DFT results

Al$_3$BC$_3$ [P6$_3$cm, No. 185], Be$_{\mathrm{B}}$ center, growth environment in which the defect forms most readily, lattice site 4b (1/3, 2/3, 0.26) by r2SCAN with HSE06 band edges → formation energy with Fermi level at valence band top (charge 0) 1.85 eV, formation energy with Fermi level at valence band top (charge -1) 2.01 eV
Cu$_2$CdGeSe$_3$S [Cm, No. 8], Li$_{\mathrm{Cd}}$ center, optimal growth conditions for forming the defect by r2SCAN with HSE06 band edges → formation energy with Fermi level at valence band top (charge 0) 0.65 eV, formation energy with Fermi level at valence band top (charge -1) 0.69 eV
La$_2$MgNiO$_6$ [R$\bar{3}$, No. 148], V$_{\mathrm{O}}$ center, optimal growth conditions for forming the defect by r2SCAN with HSE06 band edges (remark: further charges may be stable) → formation energy with Fermi level at valence band top (charge +2) -1.63 eV, formation energy with Fermi level at valence band top (charge +1) -0.59 eV, formation energy with Fermi level at valence band top (charge 0) 1.63 eV
AgGeSiP$_3$ [Cm, No. 8], Sb$_{\mathrm{Ge}}$ center, optimal growth conditions for forming the defect by r2SCAN with HSE06 band edges → formation energy with Fermi level at valence band top (charge +1) 1.63 eV, formation energy with Fermi level at valence band top (charge 0) 1.56 eV, formation energy with Fermi level at valence band top (charge -1) 1.61 eV
LiBaAs [P$\bar{6}$m2, No. 187], Ba$_{\mathrm{Li}}$ center, optimal growth conditions for forming the defect by r2SCAN+rVV10 with HSE06 band edges → formation energy with Fermi level at valence band top (charge +1) 0.79 eV, formation energy with Fermi level at valence band top (charge 0) 2.01 eV, formation energy with Fermi level at valence band top (charge -1) 3.45 eV
2H-WS$_2$, Al$_{\mathrm{i}}$ center, optimal growth conditions for forming the defect by r2SCAN+rVV10 with HSE06 band edges (remark: further charges may be stable) → formation energy with Fermi level at valence band top (charge +3) 1.96 eV, formation energy with Fermi level at valence band top (charge +2) 2.00 eV, formation energy with Fermi level at valence band top (charge +1) 2.40 eV, formation energy with Fermi level at valence band top (charge 0) 3.90 eV
FeOCl-type TiNBr, O$_{\mathrm{Br}}$ center, in equilibrium with the host's decomposition products by r2SCAN+rVV10 with HSE06 band edges → formation energy with Fermi level at valence band top (charge +1) 2.36 eV, formation energy with Fermi level at valence band top (charge -1) 2.64 eV
BaMg$_5$Bi$_4$ [P$\bar{3}$m1, No. 164], Ba$_{\mathrm{Mg}}$ center, 1b position, fractional coordinates 0, 0, 0.5, optimal growth conditions for forming the defect by r2SCAN+rVV10 with HSE06 band edges → formation energy with Fermi level at valence band top (charge 0) 0.81 eV, formation energy with Fermi level at valence band top (charge -1) 1.95 eV
CdZn$_4$Se$_4$S [Imm2, No. 44], Li$_{\mathrm{Zn}}$ center, defect at 4d (0, 0.4, 0.02), synthesis conditions under which it forms most readily by r2SCAN with HSE06 band edges → formation energy with Fermi level at valence band top (charge 0) 1.16 eV, formation energy with Fermi level at valence band top (charge -1) 1.24 eV
SrMg$_2$N$_2$ [P$\bar{3}$m1, No. 164], Fe$_{\mathrm{Mg}}$ center, optimal growth conditions for forming the defect by r2SCAN with HSE06 band edges → formation energy with Fermi level at valence band top (charge 0) 1.52 eV, formation energy with Fermi level at valence band top (charge -1) 4.45 eV
rock-salt CdS [Fm$\bar{3}$m, No. 225], S$_{\mathrm{i}}$ center, optimal growth conditions for forming the defect by r2SCAN with HSE06 band edges (remark: further charges may be stable) → formation energy with Fermi level at valence band top (charge 0) 1.36 eV
ZnAs$_2$ [P4$_3$2$_1$2, No. 96], H$_{\mathrm{i}}$ center, optimal growth conditions for forming the defect by r2SCAN with HSE06 band edges → formation energy with Fermi level at valence band top (charge +1) 0.79 eV, formation energy with Fermi level at valence band top (charge 0) 2.37 eV, formation energy with Fermi level at valence band top (charge -1) 2.98 eV
chalcopyrite CuGaTe$_2$, Ni$_{\mathrm{Cu}}$ center, optimal growth conditions for forming the defect by r2SCAN+rVV10 with HSE06 band edges → formation energy with Fermi level at valence band top (charge +1) 0.26 eV, formation energy with Fermi level at valence band top (charge 0) 0.55 eV, formation energy with Fermi level at valence band top (charge -1) 1.34 eV
MgZnTeSe [R3m], interstitial H, in the growth that favours it most by r2SCAN+rVV10 with HSE06 band edges → formation energy with Fermi level at valence band top (charge +1) 1.15 eV, formation energy with Fermi level at valence band top (charge -1) 2.99 eV
gamma-BiB$_3$O$_6$, Pb$_{\mathrm{Bi}}$ center, optimal growth conditions for forming the defect by r2SCAN with HSE06 band edges → formation energy with Fermi level at valence band top (charge +1) 0.84 eV, formation energy with Fermi level at valence band top (charge 0) 1.58 eV, formation energy with Fermi level at valence band top (charge -1) 2.71 eV
Ba2ZnO3 [C2/c], interstitial O, in the growth that favours it most by r2SCAN with HSE06 band edges (remark: further charges may be stable) → formation energy with Fermi level at valence band top (charge 0) 1.33 eV, formation energy with Fermi level at valence band top (charge -1) 3.44 eV, formation energy with Fermi level at valence band top (charge -2) 5.65 eV
Ba$_2$Hf$_3$O$_8$ [C2/m, No. 12], Hf$_{\mathrm{Ba}}$ center, optimal growth conditions for forming the defect by r2SCAN with HSE06 band edges → formation energy with Fermi level at valence band top (charge +2) -6.82 eV
Tl2TeO3 [P21/c], Cr on Te's site, in the growth that favours it most by r2SCAN+rVV10 with HSE06 band edges → formation energy with Fermi level at valence band top (charge +2) -1.43 eV, formation energy with Fermi level at valence band top (charge 0) 1.70 eV, formation energy with Fermi level at valence band top (charge -1) 3.76 eV, formation energy with Fermi level at valence band top (charge -2) 6.26 eV
Li$_3$AlF$_6$ [Pna2$_1$, No. 33], H$_{\mathrm{i}}$ center, optimal growth conditions for forming the defect by r2SCAN with HSE06 band edges → formation energy with Fermi level at valence band top (charge +1) -3.57 eV, formation energy with Fermi level at valence band top (charge 0) 3.79 eV, formation energy with Fermi level at valence band top (charge -1) 9.87 eV
Sr$_2$CuGaO$_3$S [P4/nmm, No. 129], Li$_{\mathrm{Sr}}$ center, Wyckoff position 2c at (0.25, 0.25, 0.18), growth conditions giving the defect its lowest formation energy by r2SCAN with HSE06 band edges → formation energy with Fermi level at valence band top (charge 0) 1.67 eV, formation energy with Fermi level at valence band top (charge -1) 1.77 eV
ScF$_3$ [Pm$\bar{3}$m, No. 221], Mg$_{\mathrm{Sc}}$ center, optimal growth conditions for forming the defect by r2SCAN with HSE06 band edges (remark: further charges may be stable) → formation energy with Fermi level at valence band top (charge +1) 1.61 eV, formation energy with Fermi level at valence band top (charge 0) 1.00 eV, formation energy with Fermi level at valence band top (charge -1) 3.74 eV
rutile TiO$_2$ [P4$_2$/mnm, No. 136], Mg$_{\mathrm{i}}$ center, optimal growth conditions for forming the defect by r2SCAN with HSE06 band edges (remark: further charges may be stable) → formation energy with Fermi level at valence band top (charge +2) -4.31 eV, formation energy with Fermi level at valence band top (charge +1) -1.06 eV
Ba$_3$Nb$_2$O$_2$(PO$_4$)$_4$ [P$\bar{1}$, No. 2], C$_{\mathrm{O}}$ center, Wyckoff 2i, x = 0.05, y = 0.19, z = 0.22, growth conditions giving the defect its lowest formation energy by r2SCAN with HSE06 band edges (remark: further charges may be stable) → formation energy with Fermi level at valence band top (charge -2) 11.54 eV
α-rhombohedral B, H$_{\mathrm{i}}$ center, optimal growth conditions for forming the defect by r2SCAN with HSE06 band edges → formation energy with Fermi level at valence band top (charge +1) 1.60 eV, formation energy with Fermi level at valence band top (charge 0) 3.13 eV, formation energy with Fermi level at valence band top (charge -1) 4.22 eV
AgHg$_2$AlS$_4$ [I$\bar{4}$2m, No. 121], Li$_{\mathrm{Hg}}$ center, optimal growth conditions for forming the defect by r2SCAN with HSE06 band edges (remark: further charges may be stable) → formation energy with Fermi level at valence band top (charge -1) 1.10 eV
ordered Mg$_{0.5}$Zn$_{0.5}$Se [Pmc2$_1$, No. 26], Al$_{\mathrm{Mg}}$ center, optimal growth conditions for forming the defect by r2SCAN+rVV10 with HSE06 band edges → formation energy with Fermi level at valence band top (charge +1) -1.86 eV, formation energy with Fermi level at valence band top (charge 0) 1.10 eV, formation energy with Fermi level at valence band top (charge -1) 4.49 eV
Cu$_2$AlBSe$_4$ [I$\bar{4}$, No. 82], V$_{\mathrm{B}}$ center, optimal growth conditions for forming the defect by r2SCAN with HSE06 band edges → formation energy with Fermi level at valence band top (charge -3) 4.47 eV
AlSb [F-43m], O on Sb's site, in the growth that favours it most by r2SCAN+rVV10 with HSE06 band edges (remark: further charges may be stable) → formation energy with Fermi level at valence band top (charge +1) 2.96 eV, formation energy with Fermi level at valence band top (charge 0) 3.59 eV, formation energy with Fermi level at valence band top (charge -1) 4.22 eV
ZnAlON [Pmc2$_1$, No. 26], V$_{\mathrm{N}}$ center, in equilibrium with the host's decomposition products by r2SCAN with HSE06 band edges (remark: further charges may be stable) → formation energy with Fermi level at valence band top (charge +3) 0.05 eV, formation energy with Fermi level at valence band top (charge +2) 0.73 eV, formation energy with Fermi level at valence band top (charge +1) 1.25 eV, formation energy with Fermi level at valence band top (charge 0) 4.59 eV, formation energy with Fermi level at valence band top (charge -1) 8.19 eV
Mg3HgSe4 [P-43m], Mg vacancy, in the growth that favours it most by r2SCAN+rVV10 with HSE06 band edges → formation energy with Fermi level at valence band top (charge -2) 4.56 eV
ZrP$_2$O$_7$ [Pnnm, No. 58], S$_{\mathrm{O}}$ center, Wyckoff position 8h (0.2, 0.93, 0.27), at the chemical potential limit most favourable to the defect by r2SCAN with HSE06 band edges (remark: further charges may be stable; The perfect crystal gains by a distortion that a defect or a carrier set off in another calculation, so it is probably unstable at 0 K, and these numbers are for the undistorted form) → formation energy with Fermi level at valence band top (charge +2) -1.78 eV, formation energy with Fermi level at valence band top (charge +1) -1.25 eV, formation energy with Fermi level at valence band top (charge 0) 0.23 eV
SrCuSeF [P4/nmm, No. 129], Br$_{\mathrm{Se}}$ center, optimal growth conditions for forming the defect by r2SCAN with HSE06 band edges → formation energy with Fermi level at valence band top (charge +1) 0.46 eV, formation energy with Fermi level at valence band top (charge 0) 2.85 eV, formation energy with Fermi level at valence band top (charge -1) 4.53 eV